Computed values

r²SCAN gives tetragonal YbCuAs$_{2}$ [#129] a states at the Fermi level per eV per atom of its element (Yb 5d) of 0.28, a states at the Fermi level per eV per atom of its element (Yb 4f) of 1.63, a states at the Fermi level per eV per atom of its element (Cu 3d) of 0.21, a states at the Fermi level per eV per atom of its element (As 4s) of 0.027 and a states at the Fermi level per eV per atom of its element (As 4p) of 0.45.

LDA gives orthorhombic LaZn$_{2}$GeC [#63] (biaxial ε$_{∥}$ = +1.6%, (001) plane) a theoretical band gap of 0.00 eV.

r²SCAN predicts that Mg14NiZn [P-6m2] has a permittivity at 633 nm (ε1) of -34 and a permittivity at 633 nm (ε2) of 20.

r2SCAN+rVV10 predicts that monoclinic C$_{6}$H$_{16}$Cl$_{4}$N$_{4}$Pt [#14] has an electron mass (along b) of 9.0 m_e, an electron mass (at 14° from c) of 9.9 m_e and an electron mass (at 14° from the normal to the bc plane) of 28 m_e.

r2SCAN+U predicts that a configurationally random alloy of La$_{2}$NiPt$_{0.75}$Mn$_{0.25}$O$_{6}$ [#14] has a mean nearest neighbour distances (Pt–O) of 2.02 Å and a mean nearest neighbour distances (Mn–O) of 1.93 Å.

r²SCAN predicts that monoclinic Ca$_{4}$Ta$_{2}$O$_{9}$ [#14] has a formation energy of -3.34 eV/atom.

r2SCAN+rVV10 predicts that monoclinic C$_{7}$H$_{7}$ClO$_{2}$S [#14] has an electrons per atom (filled shells, S 3p) of 3.7, a band centre from the valence band top (filled shells, S 3p) of -3.45 eV, an electrons per atom (filled shells, Cl 3p) of 5.1 and a band centre from the valence band top (filled shells, Cl 3p) of -3.16 eV.

r2SCAN+D3(BJ) predicts that tetragonal Sb$_{2}$InSn [#123] has a volume of 28.0 Å³/atom.

r2SCAN+rVV10 predicts that RhNb2O7 [Pnma] has a net magnetic moment of 0.00 μB/atom.

LDA predicts that tetragonal Fe$_{6}$PtGe [#123] has a net magnetic moment of 1.61 μB/atom.

r2SCAN+U+rVV10 predicts that CaCo2Mn4O12 [P1] has a mean field temperature of 39 K and a Curie Weiss temperature of 39 K.

r2SCAN+rVV10 gives the (013) surface of HgGeS [Pmmn] (remark: perhaps lowered by a distortion) a surface energy of 0.30 J/m2.

r²SCAN gives orthorhombic NbCrNi$_{6}$ [#25] a largest spin moment within a sphere of 2.53 μB.

HSE06 predicts that Ba2SrPoO6 [R-3] has a theoretical least direct gap of 3.72 eV, a theoretical band gap with spin-orbit coupling of 3.52 eV and a theoretical least direct gap with spin-orbit coupling of 3.77 eV.

r2SCAN+SOC predicts that negative charge carriers (e⁻) in CrVO4-type TlPO$_{4}$ has a highest power factor over relaxation time (300 K) of 2.4 ×10¹⁰ W/(m K² s), a highest power factor over relaxation time (600 K) of 6.6 ×10¹⁰ W/(m K² s) and a highest power factor over relaxation time (900 K) of 12 ×10¹⁰ W/(m K² s).

r²SCAN gives orthorhombic SrNbO$_{3}$ [#74] a bulk modulus of 177 GPa.

CHGNet 0.3.0 (machine-learned potential) gives orthorhombic Sr$_{2}$CoO$_{3}$ [#71] a volume of 15.1 Å³/atom.

r²SCAN gives Pt4Zn4Ga3 [Immm] an interband ε2 (3 eV) of 11 and an interband ε2 (5 eV) of 8.2.

r²SCAN gives Na2LiRhO4 [P2/m] an energy above hull of 0.0 meV/atom, a cohesive energy of 4.04 eV/atom and a density of 4.38 g/cm³.

r2SCAN+U predicts that orthorhombic GdYFe$_{2}$O$_{6}$ [#26] has an electron mass (along c) of 2.5 m_e, an electron mass (along b) of 7.1 m_e and an electron mass (along a) of 8.9 m_e.

r2SCAN+U gives triclinic PdCrF$_{6}$ [#2] a Neel temperature of 93 K, a mean field temperature of 175 K, a Curie Weiss temperature of -63 K, a magnon bandwidth of 94 meV, a fastest magnon speed of 15 km/s and a slowest magnon speed of 4.4 km/s.

r2SCAN+rVV10 gives melt-quenched amorphous Sb$_{0.6}$Se$_{0.4}$ (remark: a learned potential made the glass) a harmonic heat capacity (500 K) of 0.236 J/(g K) and a harmonic heat capacity (600 K) of 0.237 J/(g K).

r²SCAN gives tetragonal NbSiP [#139] a permittivity at 633 nm (ε1) of 4.4 and a permittivity at 633 nm (ε2) of 18.

HSE06+SOC gives electrons in Al(SO4)(OH) [C2/c] a Seebeck coefficient at 900 K (doping 1e+18 per cm³) of -543 μV/K, a Seebeck coefficient at 900 K (doping 1e+19 per cm³) of -346 μV/K and a Seebeck coefficient at 900 K (doping 1e+20 per cm³) of -162 μV/K.